Calculations on ordered Ge0.125Si0.875 [P-43m] with r²SCAN yield a highest polar longitudinal frequency of 507 cm-1.